First-principles data

Compound	Space group	Theory	Result
Zr5Ge3Si	#193	DFT-r2SCAN	interband part of Im ε(ω) at a photon energy of 0.5 eV 41; interband part of Im ε(ω) at a photon energy of 0.75 eV 28; interband part of Im ε(ω) at a photon energy of 1 eV 26; interband part of Im ε(ω) at a photon energy of 1.25 eV 21; interband part of Im ε(ω) at a photon energy of 1.5 eV 20; interband part of Im ε(ω) at a photon energy of 2 eV 22
La4AsP3	#65	r2SCAN+rVV10	interband part of Im ε(ω) at a photon energy of 0.5 eV 11; interband part of Im ε(ω) at a photon energy of 0.75 eV 10; interband part of Im ε(ω) at a photon energy of 1 eV 9.2; interband part of Im ε(ω) at a photon energy of 1.25 eV 8.5; interband part of Im ε(ω) at a photon energy of 1.5 eV 8.1; interband part of Im ε(ω) at a photon energy of 2 eV 8.2
Ca2Cu3ZnP4	#115	DFT-r2SCAN	interband part of Im ε(ω) at a photon energy of 3 eV 14; interband part of Im ε(ω) at a photon energy of 5 eV 9.4
YbMgF4	#15	DFT-r2SCAN	interband part of Im ε(ω) at a photon energy of 0.5 eV 1.2; interband part of Im ε(ω) at a photon energy of 0.75 eV 0.44; interband part of Im ε(ω) at a photon energy of 1 eV 0.27; interband part of Im ε(ω) at a photon energy of 1.25 eV 0.23; interband part of Im ε(ω) at a photon energy of 1.5 eV 0.26; interband part of Im ε(ω) at a photon energy of 2 eV 0.45
VW2Cr	#123	DFT-r2SCAN	interband part of Im ε(ω) at a photon energy of 3 eV 22; interband part of Im ε(ω) at a photon energy of 5 eV 22
Sr2IrC	#71	r2SCAN+rVV10	interband part of Im ε(ω) at a photon energy of 3 eV 4.3; interband part of Im ε(ω) at a photon energy of 5 eV 3.3
Ca2Zn5Al3	#72	DFT-r2SCAN	interband part of Im ε(ω) at a photon energy of 3 eV 16; interband part of Im ε(ω) at a photon energy of 5 eV 4.6
BaCa2MgPt	#123	DFT-r2SCAN	interband part of Im ε(ω) at a photon energy of 3 eV 5.8; interband part of Im ε(ω) at a photon energy of 5 eV 3.5
Y2ScMgO	#123	DFT-r2SCAN	interband part of Im ε(ω) at a photon energy of 0.5 eV 19; interband part of Im ε(ω) at a photon energy of 0.75 eV 19; interband part of Im ε(ω) at a photon energy of 1 eV 22; interband part of Im ε(ω) at a photon energy of 1.25 eV 23; interband part of Im ε(ω) at a photon energy of 1.5 eV 17; interband part of Im ε(ω) at a photon energy of 2 eV 18
IrZn8	I4/mmm	DFT-r2SCAN	interband part of Im ε(ω) at a photon energy of 3 eV 15; interband part of Im ε(ω) at a photon energy of 5 eV 5.8
Y3Mg3Au2Ga	#189	DFT-r2SCAN	interband part of Im ε(ω) at a photon energy of 3 eV 8.2; interband part of Im ε(ω) at a photon energy of 5 eV 6.7
MoMnRuAl	#216	DFT-r2SCAN	interband part of Im ε(ω) at a photon energy of 0.5 eV 114; interband part of Im ε(ω) at a photon energy of 0.75 eV 73; interband part of Im ε(ω) at a photon energy of 1 eV 47; interband part of Im ε(ω) at a photon energy of 1.25 eV 29; interband part of Im ε(ω) at a photon energy of 1.5 eV 25; interband part of Im ε(ω) at a photon energy of 2 eV 29
Sr2Ca5Sn3N2	#65	DFT-r2SCAN	interband part of Im ε(ω) at a photon energy of 3 eV 9.9; interband part of Im ε(ω) at a photon energy of 5 eV 5.7
La4ZnAl2	#166	DFT-r2SCAN	interband part of Im ε(ω) at a photon energy of 0.5 eV 57; interband part of Im ε(ω) at a photon energy of 0.75 eV 37; interband part of Im ε(ω) at a photon energy of 1 eV 35; interband part of Im ε(ω) at a photon energy of 1.25 eV 37; interband part of Im ε(ω) at a photon energy of 1.5 eV 27; interband part of Im ε(ω) at a photon energy of 2 eV 19
Sc4Rh2Ag	#166	DFT-r2SCAN	interband part of Im ε(ω) at a photon energy of 3 eV 11; interband part of Im ε(ω) at a photon energy of 5 eV 11
AuZnIn2	Amm2	DFT-r2SCAN	interband part of Im ε(ω) at a photon energy of 0.5 eV 67; interband part of Im ε(ω) at a photon energy of 0.75 eV 55; interband part of Im ε(ω) at a photon energy of 1 eV 51; interband part of Im ε(ω) at a photon energy of 1.25 eV 50; interband part of Im ε(ω) at a photon energy of 1.5 eV 38; interband part of Im ε(ω) at a photon energy of 2 eV 21
V3SiN	#63	DFT-r2SCAN	interband part of Im ε(ω) at a photon energy of 3 eV 12; interband part of Im ε(ω) at a photon energy of 5 eV 11
Pt7ZnBi2P2	I4/mmm	DFT-r2SCAN	interband part of Im ε(ω) at a photon energy of 0.5 eV 88; interband part of Im ε(ω) at a photon energy of 0.75 eV 52; interband part of Im ε(ω) at a photon energy of 1 eV 37; interband part of Im ε(ω) at a photon energy of 1.25 eV 34; interband part of Im ε(ω) at a photon energy of 1.5 eV 34; interband part of Im ε(ω) at a photon energy of 2 eV 28
Tl2Sn3Se6	#12	r2SCAN+rVV10	interband part of Im ε(ω) at a photon energy of 3 eV 11; interband part of Im ε(ω) at a photon energy of 5 eV 10
BaCuZnGa	#160	DFT-r2SCAN	interband part of Im ε(ω) at a photon energy of 0.5 eV 41; interband part of Im ε(ω) at a photon energy of 0.75 eV 27; interband part of Im ε(ω) at a photon energy of 1 eV 39; interband part of Im ε(ω) at a photon energy of 1.25 eV 22; interband part of Im ε(ω) at a photon energy of 1.5 eV 17; interband part of Im ε(ω) at a photon energy of 2 eV 13
MgZr6Zn2	#12	DFT-r2SCAN	interband part of Im ε(ω) at a photon energy of 0.5 eV 91; interband part of Im ε(ω) at a photon energy of 0.75 eV 65; interband part of Im ε(ω) at a photon energy of 1 eV 43; interband part of Im ε(ω) at a photon energy of 1.25 eV 35; interband part of Im ε(ω) at a photon energy of 1.5 eV 28; interband part of Im ε(ω) at a photon energy of 2 eV 23
Cu5AuZn7	#44	DFT-r2SCAN	interband part of Im ε(ω) at a photon energy of 0.5 eV 124; interband part of Im ε(ω) at a photon energy of 0.75 eV 53; interband part of Im ε(ω) at a photon energy of 1 eV 32; interband part of Im ε(ω) at a photon energy of 1.25 eV 34; interband part of Im ε(ω) at a photon energy of 1.5 eV 38; interband part of Im ε(ω) at a photon energy of 2 eV 26
Sc6PdAl5	Cmmm	DFT-r2SCAN	interband part of Im ε(ω) at a photon energy of 3 eV 12; interband part of Im ε(ω) at a photon energy of 5 eV 7.9
ZrTiZnN	#63	DFT-r2SCAN	interband part of Im ε(ω) at a photon energy of 0.5 eV 57; interband part of Im ε(ω) at a photon energy of 0.75 eV 36; interband part of Im ε(ω) at a photon energy of 1 eV 27; interband part of Im ε(ω) at a photon energy of 1.25 eV 24; interband part of Im ε(ω) at a photon energy of 1.5 eV 22; interband part of Im ε(ω) at a photon energy of 2 eV 24